Computed values

| Formula | Symmetry | Theory | Modulus of rigidity (G) [GPa] |
|---|---|---|---|
| As1 Cr1 | P63/mmc, #194 | r2SCAN | 68 |